Computed values

DFT-PBE predicts that 3C-SiC (F-43m) has a unit cell volume of 84.40 Å³, a number of atoms in the cell of 8 and a volume per atom of 10.55 Å³.
DFT (r2SCAN) gives GdCo (No. 141) a unit-cell volume of 341.0 Å³, a number of atoms in the cell of 16 and a volume per atom of 21.31 Å³.
DFT (r2SCAN) predicts that Ca2HfSe4 (No. 122) has a unit-cell volume (Z = 4) of 641.8 Å³ and a volume per atom of 22.92 Å³.
r2SCAN+rVV10 predicts that ScSiTe3 (R-3) has a cell volume (hexagonal axes, 30 atoms) of 919.8 Å³.
DFT (r2SCAN) predicts that In4AlP2Sb3 (No. 160) has a volume of the unit cell (hexagonal axes) of 903.1 Å³, a number of formula units Z of 3 and a volume per atom of 30.10 Å³.
r2SCAN+rVV10 predicts that bismuth disulfide (No. 12) has a unit-cell volume of 576.7 Å³ and a number of formula units Z of 8.
r2SCAN+rVV10 predicts that As16S17 (No. 3) has a volume of the conventional unit cell of 859.6 Å³ and a number of formula units Z of 1.
r2SCAN+D4 predicts that IAtCl2 (No. 2) has a unit cell volume (Z = 2) of 287.3 Å³.